Simulation summary

formula & symmetry & method & result & experiment \\
\hline
Gd$_3$Co$_{11}$B$_4$ & P6/mmm, No. 191 & r2SCAN & J$_s$ 0.58 T; spin polarization of the density of states at the Fermi level 50 % & saturation moment per atom = 0.633 μB \\
Co2NaTeO6 & R3 & r2SCAN+U & J$_s$ 0.32 T & - \\
Hf3ZrCo8 & R3m & r2SCAN & J$_s$ 0.58 T; spin polarization of the density of states at the Fermi level 14 % & - \\
Rb2Mg3CdF12 & R-3m & r2SCAN & J$_s$ 0.083 T & - \\